First-principles data

r2SCAN predicts that VCr (space group Imma) has a ρ of 6.79 g/cm³.

r2SCAN predicts that Sr2Pd2Al (space group No. 71) has a ρ of 5.58 g/cm³, a signed distance to the hull of all other phases (positive above) of 17 meV/atom, a crystal binding energy relative to isolated atoms of 3.75 eV/atom and a D(EF) of 0.39 per eV per atom.

PBEsol gives La3RuIn (space group No. 194) a ρ of 7.35 g/cm³, a signed distance to the hull of all other phases (positive above) of -18 meV/atom and a D(EF) of 0.57 per eV per atom.

r2SCAN+U predicts that Li8Mn3GeO9 (space group No. 8) has a ρ of 3.22 g/cm³.

r2SCAN predicts that cristobalite-type boron orthophosphate has a ρ of 2.79 g/cm³, a signed distance to the hull of all other phases (positive above) of -180 meV/atom and a crystal binding energy relative to isolated atoms of 5.94 eV/atom. In the lab, BPO4 (I-4) shows a density of 2.81 g/cm³.

r2SCAN predicts that Ba2PF (space group R-3m) has a ρ of 4.65 g/cm³, a signed distance to the hull of all other phases (positive above) of 100 meV/atom and a crystal binding energy relative to isolated atoms of 4.33 eV/atom.

r2SCAN gives amorphous ZrP (atomic ratio Zr:P = 78:22) (remark: a learned potential made the glass) a mass density of 6.25 g/cm³.

HSE06 predicts that K5CuAs2 (space group No. 166) has a ρ of 2.704 g/cm³, a mean nearest-neighbor separation of 3.018 Å, a length of lattice vector a of 5.711 Å, a lattice constant c of 26.66 Å and a mean first-shell distance at the K site of 3.743 Å.

r2SCAN+rVV10 gives amorphous Si36Al28Sr20B16 oxide (remark: a learned potential made the glass) a mass density of 2.924 g/cm³, a tensile modulus of 68.080 GPa, an average coordination number of the cations of 4.515, an average bond length d_avg of 1.945 Å and a formation energy E_f of -3.085 eV/atom.

HSE06+D3 predicts that SbS2 (space group No. 12) has a ρ of 4.239 g/cm³, a mean nearest-neighbor separation of 2.312 Å, a length of lattice vector a of 15.17 Å, a b-axis length of 3.892 Å, a lattice constant c of 11.81 Å and a lattice angle β of the conventional cell of 123.3 °.

r2SCAN predicts that Pd3Te8 (space group R-3) has a ρ of 7.89 g/cm³, a signed distance to the hull of all other phases (positive above) of 42 meV/atom, a crystal binding energy relative to isolated atoms of 3.00 eV/atom and a D(EF) of 0.48 per eV per atom.

r2SCAN+rVV10 predicts that amorphous Si–B–O–N (26.1 at.% Si, 14.7 at.% B, 29.6 at.% O and 29.6 at.% N) (remark: a learned potential made the glass) has a mass density of 2.434 g/cm³, a tensile modulus of 125 GPa, an average coordination number of the cations of 3.61, an average bond length d_avg of 1.613 Å and a formation energy E_f of -1.81 eV/atom.